## hexagonal LaPd4In6 (P-6m2)
DFT (r2SCAN) results
La 5d PDOS at E_F (states/eV/La atom): 0.73
La 4f PDOS at E_F (states/eV/La atom): 0.098
Pd 4d PDOS at E_F (states/eV/Pd atom): 0.20
In 5s PDOS at E_F (states/eV/In atom): 0.061
In 5p PDOS at E_F (states/eV/In atom): 0.30

## cubic TiRu3 (Pm-3m)
DFT (r2SCAN) results
bulk modulus K: 269 GPa

## tetragonal ordered Mg0.2Hg0.4Cd0.4Te (I-4m2), Cd vacancy
r2SCAN+rVV10 with HSE06 band edges results
remark: further charges may be stable
(2+/0) defect level above the top of the valence band: 0.17 eV
(2+/0) defect level below the bottom of the conduction band: 0.88 eV
(0/2-) defect level above the top of the valence band: 0.19 eV
(0/2-) defect level below the bottom of the conduction band: 0.85 eV

## MgB4O7 (Cc)
r2SCAN+rVV10 results
magnetic moment: 0.00 μB per atom

## MgFeRh4Zn2 (P4/mmm)
DFT (r2SCAN) results
Bader partial charge averaged over Mg sites: 1.60 e
Bader partial charge averaged over Fe sites: 0.74 e
Bader partial charge averaged over Rh sites: -0.76 e
Bader partial charge averaged over Zn sites: 0.36 e

## monoclinic Au3AlSn2 (Pm)
DFT (r2SCAN) results
ratio of absorption cross-section to particle volume for a small sphere suspended in water at wavelengths of 400 to 700 nm: 9.6 μm²/μm³
ratio of absorption cross-section to particle volume for a small sphere suspended in water at wavelengths of 700 to 1350 nm: 2.1 μm²/μm³

## monoclinic NaCr2Cl6 (C2/m)
r2SCAN+U shifted to the HSE06 gap results
long-wavelength refractive index: 2.68
high-frequency dielectric constant: 7.19
refractive index at a wavelength of 589 nm: 1.88
birefringence Δn at long wavelengths: 1.852
birefringence at 589 nm: 0.275
photon energy hν at the 1 per micron onset of direct absorption: 0.56 eV

## Ca2TeS (P63/mmc)
r2SCAN+rVV10 results
conduction-band density-of-states effective mass: 1.2 mₑ
CB effective density of states at 300 K: 3.1e+19 per cm³
CB1–CB2 separation: 0.41 eV
effective mass of holes: 0.66 mₑ
effective hole mass for density of states calculations: 1.1 mₑ
N_V (300 K): 2.8e+19 per cm³

## tetragonal BaMg2Ge2 (I4/mmm), electrons in the conduction band
r2SCAN + SOC results
remark: The undoped crystal's own electrons and holes change the coefficient by 10 μV/K or more up to 10²¹ per cm³ at 300 K, up to 10²¹ at 600 K and up to 10²¹ at 900 K, and the second set's often at heavier doping and lower temperature too. Those values hang on the overlap, and on giving electrons and holes the same relaxation time. r2SCAN can close a real gap. HSE06 gives these bands no gap
maximum PF/τ at 300 K: 12 ×10¹⁰ W/(m K² s)
maximum PF/τ at 600 K: 37 ×10¹⁰ W/(m K² s)
maximum PF/τ at 900 K: 55 ×10¹⁰ W/(m K² s)

## tetragonal ScTiO (P4/nmm)
DFT (r2SCAN) results
shortest Sc–O distance: 2.19 Å
shortest Ti–O distance: 2.19 Å

## YCuSe2 (C2/m), Cu on Y's site
hybrid DFT (HSE06) results
remark: further charges may be stable
(1-/2-) defect level above the top of the valence band: 0.43 eV
(1-/2-) defect level below the bottom of the conduction band: 1.54 eV

## orthorhombic Ti2C (dititanium carbide) (Pnma), (100) surface, slab thickness = 19.8 Å
r2SCAN+D3(BJ)-ATM results
specific surface energy: 3.07 J/m²

## rhombohedral KNaBeGeCl6 (R3), +2% biaxial strain parallel to (0001)
DFT-PBEsol results
strain energy: 0.939 meV per atom
mean in-plane stress σ_∥ (positive = tensile): 0.390 GPa

## orthorhombic Yb2Co2SiC (Immm)
DFT (r2SCAN) results
mean Yb Bader volume: 16.1 Å^3
mean Co Bader volume: 16.2 Å^3
mean Si Bader volume: 19.8 Å^3
mean C Bader volume: 13.0 Å^3

## lithium niobite (LiNbO2), Cd incorporated on the Nb sublattice, substitution level 1/8
AM05 results
remark: doubtful
computed maximum gap around the Fermi energy: 0.891 eV

## Cu3VSe2Te2 (R3m)
MACE-MPA-0 (machine-learned potential) results
mean atomic volume: 24.5 A^3/atom

## hexagonal CeHBrCl (P-6m2)
r2SCAN+rVV10 results
E above hull: 1 meV per atom
cohesive energy: 4.28 eV/atom
mass density: 4.58 g/cm3

## AgRhPdZn (F-43m)
DFT-PBEsol results
remark: without LO-TO splitting
highest-frequency Γ mode without LO–TO splitting: 210 cm-1

## KCrF4 (Cmcm)
hybrid DFT (HSE06) results
max. abs. magnetic moment per Cr atom (within atomic spheres): 2.40 Bohr magnetons

## orthorhombic CsK2AgS2 (Pnnm)
r2SCAN+rVV10 results
magnitude of C_Q(S): 12.5 MHz
highest ν_NQR(S): 6.27 MHz

## tetragonal CeCo9Ga4 (I4/mcm)
r2SCAN + SOC results
orbital contribution to the Ce magnetic moment with spins oriented along the c axis: -0.366 Bohr magnetons
Ce orbital magnetic moment (spin quantization axis along a): -0.347 Bohr magnetons

## α-dimagnesium tricarbide
DFT (r2SCAN) results
average electron effective mass: 0.56 mₑ

## Cs3AsS4 (Pnma), Mo on As's site
r2SCAN+rVV10 with HSE06 band edges results
unpaired-electron count n_unp at a net charge of +1: 0.00
unpaired-electron count n_unp at a net charge of 0: 1
unpaired-electron count n_unp at a net charge of -1: 2

## rhombohedral Ag3Bi3SnSe8 (R-3m), hole carriers
r2SCAN + SOC results
remark: The undoped crystal's own electrons and holes change the coefficient by 10 μV/K or more up to 10¹⁹ per cm³ at 300 K, up to 10²⁰ at 600 K and up to 10²⁰ at 900 K, and the second set's often at heavier doping and lower temperature too. Those values hang on the gap, and on giving electrons and holes the same relaxation time. r2SCAN usually makes a gap too narrow. HSE06 gives these bands a gap of 0.45 eV
maximum PF/τ at 300 K with a Seebeck coefficient of at least 100 μV/K in magnitude: 16 ×10¹⁰ W/(m K² s)